Computed values

formula  space group  case  method  Sommerfeld parameter γ [mJ/(mol K²)]
LaNiPdAs2  I-4m2  +1% biaxial strain in the (110) plane  PBEsol+DMFT  4.995
L12 VCo$_3$  -  -  PBEsol+DMFT  11.380